Simulation summary

## LiNiMnO4 (Imma), start: r²SCAN+U
spin-polarised G0W0@r2SCAN+U (with PBEsol+U's spin-orbit coupling added) results
QP band gap Eg (G0W0 on r2SCAN+U, with SOC): 1.21 eV
spin splitting of the conduction band edge (G0W0 on r2SCAN+U with SOC): 1.08 eV
energy of the lowest empty d state above the CBM (G0W0 on r2SCAN+U, with SOC): 0.00 eV